At the r2SCAN+rVV10 with HSE06 band edges level, Er on Sn's site in SrSn2Cl6·5H2O (C2/c) (in equilibrium with the phases into which the crystal would decompose) shows a ΔEf(q = +1) with the Fermi energy at the VBM of -0.48 eV, a ΔEf(q = 0) with the Fermi energy at the VBM of 3.09 eV and a ΔEf(q = -1) with the Fermi energy at the VBM of 6.01 eV.
At the r2SCAN with HSE06 band edges level, Mg_Al in spodumene (LiAlSi2O6) (growth conditions most conducive to defect formation) (remark: further charges may be stable) shows a ΔEf(q = +1) with the Fermi energy at the VBM of 2.15 eV, a ΔEf(q = 0) with the Fermi energy at the VBM of 1.29 eV and a ΔEf(q = -1) with the Fermi energy at the VBM of 3.19 eV.
According to r2SCAN with HSE06 band edges, Ta_i in CsBa2Ta3O10 (#123) (growth conditions most conducive to defect formation) (remark: further charges may be stable) has a ΔEf(q = +5) with the Fermi energy at the VBM of -15.00 eV and a ΔEf(q = +4) with the Fermi energy at the VBM of -12.05 eV.
At the r2SCAN with HSE06 band edges level, V_P in Pb4O(BO3)(PO4) (#14) (growth conditions most conducive to defect formation) shows a ΔEf(q = +2) with the Fermi energy at the VBM of 1.90 eV, a ΔEf(q = 0) with the Fermi energy at the VBM of 4.42 eV, a ΔEf(q = -1) with the Fermi energy at the VBM of 6.00 eV, a ΔEf(q = -2) with the Fermi energy at the VBM of 7.96 eV, a ΔEf(q = -3) with the Fermi energy at the VBM of 9.79 eV and a ΔEf(q = -4) with the Fermi energy at the VBM of 11.42 eV.